We ran DFT (r2SCAN) on dilute-limit Pd incorporation in cubic Tm6Cu16Al7 (space group Fm-3m) (remark: it replaces Cu) and found that its solution energy at the solubility limit is 0.08 eV and its volume change is 2.5 Å³ per solute atom. When the (103) facet of tetragonal CaPt2Al2 (space group I4/mmm) is calculated with the study of adsorption in HSE06+D4 (starting from r2SCAN's structures), the HSE06+D4 adsorption energy of hydrogen is -0.43 eV, the CO adsorption energy (HSE06+D4) is -1.55 eV and the HSE06+D4 adsorption energy difference ΔE_H* − ΔE_CO* is 1.12 eV. When SrSiH (space group R-3m) is calculated with DFT (r2SCAN), the mean atoms-in-molecules (AIM) charge on Sr is 1.42 e, the mean atoms-in-molecules (AIM) charge on Si is -0.65 e and the mean atoms-in-molecules (AIM) charge on H is -0.76 e. When orthorhombic La2AgAu3 (space group Imm2) is calculated with DFT (r2SCAN), the Ag-site V_zz is 13.0 ×10²¹ V/m² and the electric field gradient asymmetry η at the silver nucleus is 0.93. When YAl3 (space group R-3m) is calculated with DFT (PBEsol), the bulk modulus is 82 GPa. We ran r2SCAN with spin–orbit coupling on hole carriers in tetragonal BaCa2BiAs (space group P4mm) and found that its thermopower at 300 K for a doping level of 1e+18 cm⁻³ is 531 uV/K, its thermopower at 300 K for a doping level of 1e+19 cm⁻³ is 335 uV/K, its thermopower at 300 K for a doping level of 1e+20 cm⁻³ is 156 uV/K and its thermopower at 300 K for a doping level of 1e+21 cm⁻³ is 60 uV/K. We ran r2SCAN+rVV10 on CsRbPdSe2 (space group Imm2) and found that its magnitude of the Rb quadrupole coupling constant is 14.3 MHz, its highest nuclear quadrupole resonance frequency of rubidium is 7.56 MHz, its Se-site V_zz is -21.7 ×10²¹ V/m² and its electric field gradient asymmetry η at the selenium nucleus is 0.19. When tetragonal YScSb (space group P4/nmm) is calculated with DFT (r2SCAN), the occupation n_5p per Sb atom is 3.9 and the centre of gravity of the occupied Sb 5p states with respect to the Fermi energy is -3.24 eV. When a substitutional Ge impurity at the P site (Ge_P) in tetragonal ZnP4 (zinc tetraphosphide) (space group P41212) (8b site (0.07, 0.68, 0.8), under growth conditions most favorable to the defect) is calculated with r2SCAN with HSE06 band edges, the defect formation energy at the valence band maximum (q = 0) is 1.27 eV and the defect formation energy at the valence band maximum (q = -1) is 1.28 eV. When the (100) facet of tetragonal ZrAu2Al2 (space group P4/nmm) (d_slab = 6.1 Å) is calculated with DFT (r2SCAN), the D(E) averaged from about 0.2 eV below to about 0.2 eV above E_F is 0.620 states/eV per atom. We ran DFT (r2SCAN) on monoclinic Mg2Ge3O8 (space group C2/m) and found that its Raman shift of the strongest line is 699 cm⁻¹, its percentage of the total Raman spectral area in the strongest line is 47, its scattering efficiency of the strongest Raman line is 69 ×10⁻⁹ per cm per sr, its Raman efficiency summed over all modes is 150 ×10⁻⁹ per cm per sr and its Tr(ε_∞)/3 is 3.28. When Cd2OS (space group Cm) is calculated with r2SCAN with spin–orbit coupling (remark: The undoped crystal's own electrons and holes change the coefficient by 10 μV/K or more up to 10¹⁸ per cm³ at 600 K and up to 10¹⁹ at 900 K, and the second set's often at heavier doping and lower temperature too. Those values, of which some even have their sign reversed, hang on the gap, and on giving electrons and holes the same relaxation time. r2SCAN usually makes a gap too narrow. HSE06 gives these bands a gap of 1.19 eV), the relaxation-time-normalized electrical conductivity of the undoped crystal at 300 K is 5e-05 ×10¹⁸ per Ω m s, the relaxation-time-normalized electrical conductivity of the undoped crystal at 600 K is 0.030 ×10¹⁸ per Ω m s and the relaxation-time-normalized electrical conductivity of the undoped crystal at 900 K is 0.30 ×10¹⁸ per Ω m s. We ran hybrid DFT (HSE06) on the (001) facet of orthorhombic HfGeO4 (hafnium germanate) (space group P21212) (d_slab = 11.0 Å) and found that its theoretical band gap E_g is 3.4 eV. We ran PBEsol+DMFT at 600 K with a fixed double counting, paramagnetic on cubic TiNbMn2 (space group Fm-3m) (double counting: fixed, bands: pbesol, kelvin: 600) and found that its DMFT gap in the paramagnetic phase is 0.0 eV, its ratio of the DMFT effective mass to the band mass is 1.33, its DMFT Sommerfeld coefficient C_el/T per formula unit is 11.3 mJ/(mol K²), its maximum single-axis long-lived local moment of the paramagnetic phase from DMFT is 0.28 μ_B and its largest instantaneous local magnetic moment along one axis from DMFT is 1.90 μ_B. We ran hybrid DFT (HSE06) on hexagonal RbYTe2 (space group P63/mmc) and found that its theoretical band gap E_g is 2.1 eV. When amorphous 48.8HfO2-22Sc2O3-29.3ZrO2 (mol%) is calculated with r2SCAN+rVV10 (remark: a learned potential made the glass), the mass density ρ_m is 6.743 g/cc, the Young's modulus (Y) is 145.300 GPa, the average cation coordination number is 6.379, the mean bond length is 2.120 Å and the formation energy per atom (E_form) is -3.739 eV per atom. When n-type conduction in orthorhombic silicon diarsenide is calculated with HSE06 with spin–orbit coupling, the peak τ-scaled power factor σS²/τ at 300 K under the constraint abs(S) ≥ 100 μV K⁻¹ is 13 ×10¹⁰ W/(m K² s). We ran DFT (r2SCAN) on tetragonal AuAlSiSe4 (space group I-4) and found that its hole conductivity effective mass (directional harmonic mean) is 0.996 m_0, its Hill shear modulus is 22.32 GPa, its aggregate Young's modulus Y (VRH) is 57.08 GPa, its elastic constant C11 is 61.89 GPa and its elastic constant C12 is 28.97 GPa. We ran r2SCAN+rVV10 with HSE06 band edges on a substitutional Mg impurity at the Cu site (Mg_Cu) in tetragonal CuZn2AlTe4 (space group I-42m) and found that its (1+/1−) level relative to the valence band maximum is 2.06 eV and its (1+/1−) level's depth below the conduction band minimum is 0.20 eV. When monoclinic CdSnSbP (space group Cc) is calculated with r2SCAN+rVV10 shifted to the HSE06 gap, the n_∞ is 3.64, the electronic part of the relative permittivity (ε_el) is 13.2, the refractive index n (λ = 589 nm) is 4.15, the birefringence Δn at long wavelengths is 0.212, the birefringence Δn at 589 nm is 0.981 and the threshold energy for direct absorption of 1 per micrometer is 0.79 eV. When CaMgFeTe3 (space group P21/m) is calculated with DFT (r2SCAN), the theoretical band gap E_g is 0.0 eV. When tetragonal Hf5FeZn4 (space group P4/mmm) is calculated with mBEEF, the magnetic moment per atom is 0.0 Bohr magnetons per atom. When triclinic C4H6O6 (2,3-dihydroxysuccinic acid) (space group P-1) is calculated with r2SCAN+rVV10, the band gap pressure coefficient is -47.7 meV/GPa, the theoretical hydrostatic deformation potential of the gap (dE_g/dlnV) is 1.00 eV, the theoretical direct band gap deformation potential ∂E_g,dir/∂ln V is 0.53 eV and the bulk modulus of elasticity is 21.0 GPa. We ran r2SCAN+rVV10 on rhombohedral SrSn4Se8 (space group R-3m) and found that its first moment of the normalized strontium partial phonon density of states is 101 cm⁻¹, its first moment of the normalized tin partial phonon density of states is 114 cm⁻¹ and its first moment of the normalized selenium partial phonon density of states is 122 cm⁻¹.